DFT results

## CaSr2SbBrCl2 (space group P4/mmm)
r2SCAN results
me*: 0.42 mₑ

## SnGeSe4 (space group P-42c), at 600 K
r²SCAN+rVV10 results
50% thermal conductivity accumulation frequency: 29 1/cm
90% thermal conductivity accumulation frequency: 81 1/cm

## thulium oxysulfide (space group P-3m1)
PBEsol+U results
remark: doubtful: the run may have ended in a false, metastable or unconverged electronic or spin state
average DOS within approximately ±0.2 eV of the Fermi level: 1.851 states/eV per atom
DOS spin polarization near EF: -92.83 %
max. atomic spin moment ms: 1.823 μ_B

## Ag2SrBaS2F2 (space group P4mm)
r²SCAN shifted to the HSE06 gap results
calculated optical absorption onset relative to Eg: 0.03 eV
direct-transition absorption onset at α = 10 × 10⁴ cm⁻¹: 3.86 eV
direct contribution to the absorption coefficient at 589 nm: 0.00 per μm
ideal solar cell efficiency for a 0.5 μm thick absorber with direct absorption only: 13.5 %

## TiZrCSe (space group P-6m2)
r2SCAN results
Fermi-level density of states: 0.23 per eV per atom

## SrAuIn5 (space group P4/mmm)
r2SCAN results
bare Drude plasma energy: 5.74 eV
smallest principal value of unscreened ħω_p: 5.31 eV
lowest plasmon excitation energy: 11.40 eV
−Re(ε)/Im(ε) at a wavelength of 633 nm: 0.87
solar absorptance at zero transmittance: 26 %
light transmittance τv of a 10 nm layer: 21 %

## Au9Zn2Cu (space group Cmmm)
r²SCAN+rVV10 results
average DOS within approximately ±0.4 eV of the Fermi level: 0.279 states/eV per atom

## Ba2Ge (space group Pnma), hole carriers
HSE06 + SOC results
Seebeck coefficient at 300 K and a carrier concentration of 1e+18 cm⁻³: 421 uV/K
Seebeck coefficient at 300 K and a carrier concentration of 1e+19 cm⁻³: 229 uV/K
Seebeck coefficient at 300 K and a carrier concentration of 1e+20 cm⁻³: 78 uV/K
Seebeck coefficient at 300 K and a carrier concentration of 1e+21 cm⁻³: 56 uV/K

## Cu2RuGa (space group P4/mmm)
r2SCAN results
stiffness coefficient c11: 227 GPa
stiffness coefficient c12: 186 GPa
stiffness coefficient c13: 139 GPa
stiffness coefficient c33: 251 GPa
stiffness coefficient c44: 96.1 GPa
stiffness coefficient c66: 137 GPa

## Tc2BiLaO10 (space group Pc), gap: HSE06, wavelength: 589, thickness: 500
r²SCAN with independent particles and HSE06's gap, at 589 nm results
refractive index n at 589 nm (below the direct band gap): 2.25
refractive-index anisotropy Δn at 589 nm (when below the direct energy gap): 0.029

## C14H10Br2Cu2N4 (space group C2/c), O_N, 8f (0.07, 0.27, 0.09)
HSE06 results
remark: further charges may be stable
E(0/−1) - E_VBM: 1.66 eV
E_CBM - E(0/−1): 0.05 eV

## tungsten oxide tetrafluoride (space group I4), vanadium replacing W
r²SCAN+rVV10 with HSE06 band edges results
E_ZPL (electron capture, initial charge 0): 3.80 eV
lattice relaxation energy for electron capture by the 0 charge state: 1.93 eV
avg. phonon energy (e⁻ capture at q = 0): 52 meV
lower bound to the Huang-Rhys S factor for electron capture at a centre in charge state 0: 36.9
classical barrier for nonradiative electron capture in the 0 charge state: 0.45 eV
PL peak position for radiative electron capture by the 0 charge state: 1.87 eV

## kyanite (Al2SiO5), Mg_Al, 2i position, fractional coordinates 0.45, 0.7, 0.7
r²SCAN with HSE06 band edges results
remark: further charges may be stable
E_ZPL (electron capture, initial charge 0): 6.21 eV
lattice relaxation energy for electron capture by the 0 charge state: 1.46 eV
avg. phonon energy (e⁻ capture at q = 0): 86 meV
lower bound to the Huang-Rhys S factor for electron capture at a centre in charge state 0: 17.1
classical barrier for nonradiative electron capture in the 0 charge state: 3.85 eV
PL peak position for radiative electron capture by the 0 charge state: 4.74 eV

## Rb4SnO3 (space group Cc)
r²SCAN+rVV10 results
formation energy relative to the convex hull: 9 meV per atom
energy of cohesion: 3.38 eV per atom
mass density: 4.24 g/cm^3
ΔEf with SOC: -1.465 eV per atom

## CuInS2 (space group Pmc21)
r2SCAN results
K0: 73 GPa
experimental value: CuInS2 (chalcopyrite, I-42d): bulk modulus = 71.1 GPa

## C18H12Lu2O14 (space group P-1), S on O's site, site 2i at 0.25 0.99 0.61
r²SCAN+rVV10 with HSE06 band edges results
E_ZPL (electron capture, initial charge +1): 3.52 eV
lattice relaxation energy for electron capture by the +1 charge state: 0.75 eV
avg. phonon energy (e⁻ capture at q = +1): 77 meV
PL peak position for radiative electron capture by the +1 charge state: 2.77 eV
PL band width W(300 K) for electron capture by the +1 state: 0.59 eV